First-principles data

C6N6O3 in P21 by DD-r²SCANH => calculated band gap 5.2 eV